DFT results

crystal	symmetry	theory	result	experimental value
TaRhPt2	Amm2	r2SCAN meta-GGA	energy above hull 19 meV/atom; cohesive energy 6.92 eV/atom; states at Fermi level 0.31 per eV per atom; unenhanced Sommerfeld coefficient 2.92 mJ/(mol K²); density 18.43 g/cm³; formation energy with spin-orbit coupling -0.725 eV/atom	-
Sr2MgIr2Ga	Ibam	r2SCAN meta-GGA	energy above hull 51 meV/atom; cohesive energy 4.15 eV/atom; states at Fermi level 0.25 per eV per atom; unenhanced Sommerfeld coefficient 3.60 mJ/(mol K²); density 7.85 g/cm³; formation energy with spin-orbit coupling -0.391 eV/atom	-
Ga3Fe2Ti3	#189	r2SCAN meta-GGA	energy above hull 88 meV/atom; cohesive energy 4.31 eV/atom; states at Fermi level 0.60 per eV per atom; unenhanced Sommerfeld coefficient 11.28 mJ/(mol K²); density 6.58 g/cm³	-
InNi8Ca3	#160	r2SCAN meta-GGA	energy above hull 29 meV/atom; cohesive energy 3.97 eV/atom; states at Fermi level 0.57 per eV per atom; unenhanced Sommerfeld coefficient 16.2 mJ/(mol K²); density 6.68 g/cm³	-
Ga4Ru2NiLa	#166	r2SCAN meta-GGA	energy above hull 79 meV/atom; cohesive energy 4.52 eV/atom; states at Fermi level 0.56 per eV per atom; unenhanced Sommerfeld coefficient 10.48 mJ/(mol K²); density 8.33 g/cm³	-
Co2Mg3Sc2	#65	r2SCAN meta-GGA	energy above hull 52 meV/atom; cohesive energy 3.35 eV/atom; states at Fermi level 0.41 per eV per atom; unenhanced Sommerfeld coefficient 6.79 mJ/(mol K²); density 3.44 g/cm³	-
Be22W	#227	r2SCAN meta-GGA	energy above hull 19 meV/atom; cohesive energy 4.02 eV/atom; states at Fermi level 0.16 per eV per atom; unenhanced Sommerfeld coefficient 8.5 mJ/(mol K²); density 3.29 g/cm³; formation energy with spin-orbit coupling -0.038 eV/atom	density 3.23 g/cm³ (298 K)
CuPt3Ca4	#25	r2SCAN meta-GGA	energy above hull 39 meV/atom; cohesive energy 4.45 eV/atom; states at Fermi level 0.27 per eV per atom; unenhanced Sommerfeld coefficient 5.04 mJ/(mol K²); density 7.32 g/cm³; formation energy with spin-orbit coupling -0.748 eV/atom	-
Ga2Al	Cmmm	r2SCAN meta-GGA	energy above hull 117 meV/atom; cohesive energy 2.97 eV/atom; states at Fermi level 0.36 per eV per atom; unenhanced Sommerfeld coefficient 2.52 mJ/(mol K²); density 5.45 g/cm³	-
CuIr4Y2Si3	#115	r2SCAN meta-GGA	energy above hull 38 meV/atom; cohesive energy 6.46 eV/atom; states at Fermi level 0.53 per eV per atom; unenhanced Sommerfeld coefficient 12.4 mJ/(mol K²); density 10.97 g/cm³; formation energy with spin-orbit coupling -0.982 eV/atom	-
CoSc6Sb2	#189	r2SCAN meta-GGA	energy above hull 11 meV/atom; cohesive energy 4.43 eV/atom; states at Fermi level 0.60 per eV per atom; unenhanced Sommerfeld coefficient 12.69 mJ/(mol K²); density 4.82 g/cm³; formation energy with spin-orbit coupling -0.655 eV/atom	-
SnPdRhHf	#216	r2SCAN meta-GGA	energy above hull 68 meV/atom; cohesive energy 5.53 eV/atom; states at Fermi level 0.53 per eV per atom; unenhanced Sommerfeld coefficient 4.96 mJ/(mol K²); density 12.2 g/cm³; formation energy with spin-orbit coupling -0.737 eV/atom	-